Computed values

* Mn2NiPd5 in I4/mmm, No. 139: r²SCAN energy above hull 43 meV/atom, cohesive energy 4.26 eV/atom, states at Fermi level 0.65 per eV per atom, unenhanced Sommerfeld coefficient 12.32 mJ/(mol K²), density 10.18 g/cm³
* La2NiPd3As4 in P-4m2: r²SCAN energy above hull 56 meV/atom, cohesive energy 4.58 eV/atom, states at Fermi level 0.33 per eV per atom, unenhanced Sommerfeld coefficient 7.9 mJ/(mol K²), density 8.28 g/cm³
* Y2CoNi3 in R-3m, No. 166: r²SCAN energy above hull 61 meV/atom, cohesive energy 4.75 eV/atom, states at Fermi level 0.53 per eV per atom, unenhanced Sommerfeld coefficient 7.50 mJ/(mol K²), density 7.51 g/cm³
* AgCuScF6 in C2/c: r²SCAN isochoric heat capacity (50 K) 54.9 J/(mol K), isochoric heat capacity (100 K) 108.0 J/(mol K), isochoric heat capacity (200 K) 169.2 J/(mol K), isochoric heat capacity (298 K) 194.4 J/(mol K), isochoric heat capacity (600 K) 216.0 J/(mol K), isochoric heat capacity (1000 K) 221.4 J/(mol K)
* PdCu2Zn in P4/mmm: r²SCAN energy above hull 24 meV/atom, cohesive energy 3.61 eV/atom, states at Fermi level 0.20 per eV per atom, unenhanced Sommerfeld coefficient 1.88 mJ/(mol K²), density 9.72 g/cm³
* SrMgTe2 in Pnma, No. 62: r2SCAN+rVV10 vibrational entropy (50 K) 32.4 J/(mol K), vibrational entropy (100 K) 76.0 J/(mol K), vibrational entropy (200 K) 134.8 J/(mol K), vibrational entropy (298 K) 172.8 J/(mol K), vibrational entropy (600 K) 241.2 J/(mol K), vibrational entropy (1000 K) 291.6 J/(mol K)
* YSc3Pt4 in P4/mmm, No. 123: r²SCAN energy above hull 58 meV/atom, cohesive energy 6.14 eV/atom, states at Fermi level 0.54 per eV per atom, unenhanced Sommerfeld coefficient 10.08 mJ/(mol K²), density 11.21 g/cm³, formation energy with spin-orbit coupling -1.245 eV/atom
* PdSn3 with 4 of 8 Pd atoms replaced by Ni: r²SCAN volume change on forming from the elements -7.31 %, heat of formation -0.2069 eV/atom, energy above competing phases 0.0219 eV/atom
* WAl in P4/nmm, No. 129: r²SCAN lowest optical phonon at the zone centre (negative if imaginary) 152.2 cm⁻¹, mean linear thermal expansion coefficient at 300 K 6.491 10⁻⁶/K, mean Grüneisen parameter at 300 K 1.576, heat capacity at constant pressure at 300 K 45.98 J/(mol K), entropy at 298.15 K 54.42 J/(mol K)
* Zr5Zn2 in C2/c, No. 15: r²SCAN energy above hull 55 meV/atom, cohesive energy 4.61 eV/atom, states at Fermi level 0.66 per eV per atom, unenhanced Sommerfeld coefficient 10.85 mJ/(mol K²), density 6.79 g/cm³
* ScTiPt in P-62m: PBEsol+DMFT electronic heat capacity coefficient γ 4.956 mJ/(mol K²)
* Ba2MnHfO6 in Fm-3m, No. 225: r2SCAN+U vibrational entropy (50 K) 13 J/(mol K), vibrational entropy (100 K) 53 J/(mol K), vibrational entropy (200 K) 141 J/(mol K), vibrational entropy (298 K) 215 J/(mol K), vibrational entropy (600 K) 370 J/(mol K), vibrational entropy (1000 K) 493 J/(mol K)
* Sc2Co3Ga in R-3m, No. 166, at 10 gigapascals: PBEsol+DMFT electronic heat capacity coefficient γ 17.298 mJ/(mol K²)
* Nb2VRh in P4/mmm, No. 123, +1.5% isotropic strain within the (001) plane: PBEsol+DMFT electronic heat capacity coefficient γ 10.220 mJ/(mol K²)
* Pr2Co5B2 in Cmcm, No. 63: r²SCAN energy above hull 115 meV/atom, states at Fermi level 0.46 per eV per atom, unenhanced Sommerfeld coefficient 9.72 mJ/(mol K²), density 8.43 g/cm³, net moment without 4f moments 0.00 μB per formula unit
* PdCu2Ag in P4/mmm: PBEsol lowest optical phonon at the zone centre (negative if imaginary) 115.0 cm⁻¹, heat capacity at constant pressure at 300 K 98.52 J/(mol K), entropy at 298.15 K 142.44 J/(mol K)
* Sc5Pd4Au in P4/mmm, No. 123: r²SCAN energy above hull 3 meV/atom, cohesive energy 4.89 eV/atom, states at Fermi level 0.67 per eV per atom, unenhanced Sommerfeld coefficient 15.7 mJ/(mol K²), density 7.74 g/cm³, formation energy with spin-orbit coupling -0.900 eV/atom
* Nb4Co2C in Fd-3m, No. 227: r²SCAN energy above hull 25 meV/atom, cohesive energy 6.41 eV/atom, states at Fermi level 0.72 per eV per atom, unenhanced Sommerfeld coefficient 11.83 mJ/(mol K²), density 8.36 g/cm³
* Ga4PAs3 in P-4m2: r²SCAN lowest optical phonon at the zone centre (negative if imaginary) 72.56 cm⁻¹, mean linear thermal expansion coefficient at 300 K 5.885 10⁻⁶/K, mean Grüneisen parameter at 300 K 0.789, heat capacity at constant pressure at 300 K 183.44 J/(mol K), entropy at 298.15 K 242.96 J/(mol K)
* Sr6SeS5 in C2/m: r2SCAN+rVV10 isochoric heat capacity (50 K) 90 J/(mol K), isochoric heat capacity (100 K) 199 J/(mol K), isochoric heat capacity (200 K) 268 J/(mol K), isochoric heat capacity (298 K) 284 J/(mol K), isochoric heat capacity (600 K) 295 J/(mol K), isochoric heat capacity (1000 K) 298 J/(mol K)
* La3YV4O16 in C222, No. 21: r²SCAN vibrational entropy (50 K) 34 J/(mol K), vibrational entropy (100 K) 132 J/(mol K), vibrational entropy (200 K) 336 J/(mol K), vibrational entropy (298 K) 502 J/(mol K), vibrational entropy (600 K) 854 J/(mol K), vibrational entropy (1000 K) 1142 J/(mol K)
* Cu(NH3)2Br in C2/c: r2SCAN+rVV10 vibrational entropy (50 K) 31 J/(mol K), vibrational entropy (100 K) 71 J/(mol K), vibrational entropy (200 K) 131 J/(mol K), vibrational entropy (298 K) 175 J/(mol K), vibrational entropy (600 K) 272 J/(mol K), vibrational entropy (1000 K) 361 J/(mol K)
* AgAu4Ge in Amm2, No. 38: r²SCAN energy above hull 103 meV/atom, cohesive energy 3.34 eV/atom, states at Fermi level 0.27 per eV per atom, unenhanced Sommerfeld coefficient 3.90 mJ/(mol K²), density 15.2 g/cm³, formation energy with spin-orbit coupling 0.066 eV/atom
* Mn5GeB2 in I4/mcm, No. 140: r²SCAN energy above hull 53 meV/atom, cohesive energy 4.31 eV/atom, states at Fermi level 0.57 per eV per atom, unenhanced Sommerfeld coefficient 10.72 mJ/(mol K²), density 7.15 g/cm³